* Ca2Co5Si4 (Fmmm): r²SCAN average Bader volume of Ca 12.9 Å^3, average Bader volume of Co 15.4 Å^3, average Bader volume of Si 14.8 Å^3
* C2H12Ga2N2 (P21/c, #14), sheared by +2.25% between the [001] and [010] axes: HSE06+D3 avg. NN distance rNN 1.229 angstrom, smallest first-neighbour distance of gallium 1.568 angstrom, maximum first-shell Ga–neighbour separation r_max 1.584 angstrom
* alpha-anhydrous magnesium sulfate, Zn-for-Mg substitution (Zn_Mg), defect formation energy minimized over growth conditions: r²SCAN with HSE06 band edges formation energy in the 0 charge state with the Fermi level at the valence band maximum 0.07 eV, formation energy in the -1 charge state with the Fermi level at the valence band maximum 7.11 eV, formation energy in the -2 charge state with the Fermi level at the valence band maximum 14.24 eV
* Ta5B6 contact to InAlAs2(110): r²SCAN with HSE06 band edges (remark: this method failed its lab check) electron barrier height 0.40 eV, hole barrier height 0.96 eV
* Tl5Sb2Br12 (C2/m, #12): r²SCAN+rVV10 mean Bader charge on thallium atoms 0.74 e, mean Bader charge on antimony atoms 1.41 e, mean Bader charge on bromine atoms -0.54 e
* Ta2Fe3Ir (P63/mmc): r²SCAN number of 5d electrons per tantalum atom in filled states 4.1, centroid of the occupied Ta 5d PDOS (EF = 0) -2.68 eV, number of 3d electrons per iron atom in filled states 6.7, centroid of the occupied Fe 3d PDOS (EF = 0) -3.02 eV, number of 5d electrons per iridium atom in filled states 7.9, centroid of the occupied Ir 5d PDOS (EF = 0) -4.13 eV
* Al0.5Ga0.5As/In0.3125Al0.6875P on GaAs(001): HSE06 with spin–orbit coupling barrier height for electrons going from Al0.5Ga0.5As to In0.3125Al0.6875P -0.387 eV, barrier height for holes going from Al0.5Ga0.5As to In0.3125Al0.6875P 0.517 eV, calculated band gap Eg of Al0.5Ga0.5As 1.96 eV, calculated band gap Eg of In0.3125Al0.6875P 2.09 eV
* SrCuAs2O7 (P21/c, #14): r²SCAN+U average Bader volume of Sr 17.1 Å^3, average Bader volume of Cu 10.5 Å^3, average Bader volume of As 7.5 Å^3, average Bader volume of O 15.2 Å^3
* cubic Pb2MgTeO6: r²SCAN shifted to the HSE06 gap with spin–orbit coupling refractive index extrapolated to infinite wavelength 2.27, high-frequency dielectric constant 5.14, n(589 nm) 2.35, Abbe number Vd 21, lowest photon energy with direct absorption coefficient α_dir ≥ 1 μm⁻¹ 3.96 eV, calculated E_onset − Eg 0.00 eV
* Mg2SbN3 (C2/m, #12), NSP calculation: r²SCAN calculated density 5.49 g/cm^3, energy of cohesion 3.92 eV atom⁻¹
* amorphous Ga0.45In0.4Sn0.15O1.575: r²SCAN+rVV10 (remark: a learned potential made the glass) mass density (ρ) 6.116 g/cm^3, Young's modulus E 115.303 GPa, average coordination number of the cations 5.142, bond length (mean) 2.032 angstrom, energy of formation ΔEf -1.873 eV atom⁻¹
* Na2AuSb (Cmcm), holes: r²SCAN with spin–orbit coupling (remark: The undoped crystal's own electrons and holes change the coefficient by 10 μV/K or more up to 10¹⁹ per cm³ at 600 K and up to 10¹⁹ at 900 K, and the second set's often at heavier doping and lower temperature too. Those values, of which some even have their sign reversed, hang on the gap, and on giving electrons and holes the same relaxation time. r2SCAN usually makes a gap too narrow. HSE06 gives these bands a gap of 0.53 eV) maximum S²σ/τ at 300 K 21 ×10¹⁰ W/(m K² s), maximum S²σ/τ at 600 K 39 ×10¹⁰ W/(m K² s), maximum S²σ/τ at 900 K 60 ×10¹⁰ W/(m K² s)
* copper scandium oxide (Cu5Sc5O13) (P1, #1): PBEsol+U highest polar longitudinal optical phonon frequency 667 cm-1
* intermetallic Ca2Ag3AuAl4 (P-4m2, #115): r²SCAN ρλ along the worst axis 22.6 ×10⁻¹⁶ Ω m²
* Al3B5Sb5As3 (P3m1, #156): r²SCAN volume 20.2 Å^3/atom
* strontium silver copper antimonide (SrAgCu2Sb2) (P-3m1, #164), Hf-for-Sr substitution (Hf_Sr), 1 out of 4: vdW-DF-cx electronic DOS in a window of about ±0.4 eV centered on the Fermi energy 0.295 states/eV per atom
* Ag2HgSnSeS3 (Cm, #8), positive charge carriers (holes): r²SCAN with spin–orbit coupling (remark: The undoped crystal's own electrons and holes change the coefficient by 10 μV/K or more up to 10¹⁸ per cm³ at 300 K, up to 10¹⁹ at 600 K and up to 10²⁰ at 900 K, and the second set's often at heavier doping and lower temperature too. Those values, of which some even have their sign reversed, hang on the gap, and on giving electrons and holes the same relaxation time. r2SCAN usually makes a gap too narrow. HSE06 gives these bands a gap of 0.83 eV) maximum S²σ/τ at 300 K 16 ×10¹⁰ W/(m K² s), maximum S²σ/τ at 600 K 43 ×10¹⁰ W/(m K² s), maximum S²σ/τ at 900 K 62 ×10¹⁰ W/(m K² s)
* Na3YSc2Te6 (C2/m): r²SCAN+rVV10 calculated lowest direct bandgap including spin-orbit interaction 1.43 eV
* gold tin antimonide (AuSn3Sb2) (Immm, #71): r²SCAN+rVV10 unscreened Drude plasma energy 7.69 eV, lowest unscreened intraband plasma energy over electric-field directions 7.33 eV, lowest bulk plasmon energy 13.65 eV, −ε1/ε2 at 633 nm 1.3, total solar absorptance of an opaque surface 17 %, visible light transmission (VLT) through a 10 nm film 13 %
* Y2B3C2 (Cmmm, #65): r²SCAN u_rms(C) along a at 298 K 0.076 angstrom, u_rms(C) along b at 298 K 0.058 angstrom, rms vibrational amplitude of carbon in the c direction at 298 K 0.077 angstrom
* YScO2Te (P21/m, #11): r²SCAN constant-volume specific heat capacity at 298 K 0.357 kJ/(kg K)
* MgCdTe2 (P3m1), holes: r²SCAN with spin–orbit coupling (remark: The undoped crystal's own electrons and holes change the coefficient by 10 μV/K or more up to 10¹⁸ per cm³ at 900 K, and the second set's often at heavier doping and lower temperature too. Those values hang on the gap, and on giving electrons and holes the same relaxation time. r2SCAN usually makes a gap too narrow. HSE06 gives these bands a gap of 1.52 eV) Seebeck coefficient at 900 K and a carrier concentration of 1e+18 cm⁻³ 676 uV/K, Seebeck coefficient at 900 K and a carrier concentration of 1e+19 cm⁻³ 489 uV/K, Seebeck coefficient at 900 K and a carrier concentration of 1e+20 cm⁻³ 293 uV/K, Seebeck coefficient at 900 K and a carrier concentration of 1e+21 cm⁻³ 117 uV/K
* SrCaTiGeO6 (Pc, #7): r²SCAN magnetic moment 0.00 μ_B/atom
* praseodymium cobalt titanium oxide (Pr2CoTiO6) (P21/c, #14): r²SCAN+U (remark: 4f levels left out) formation energy relative to the convex hull 0.0 meV/atom, calculated density 6.58 g/cm^3, net magnetic moment excluding 4f moments 0.00 μB per formula unit